Simulation summary

RbAgRhF6 in P312; DFT (r2SCAN); electric field gradient V_zz at Rh 19.2 ×10²¹ V/m²; rhodium electric field gradient (EFG) asymmetry parameter 0.00; electric field gradient V_zz at F 15.3 ×10²¹ V/m²; fluorine electric field gradient (EFG) asymmetry parameter 0.39
Mg₂V₄O₉ in C2/c; r2SCAN+U; electric field gradient V_zz at Mg 0.51 ×10²¹ V/m²; magnesium electric field gradient (EFG) asymmetry parameter 0.94; magnitude of e²qQ/h at the Mg site 2.44 MHz; max. NQR freq. (Mg) 0.652 MHz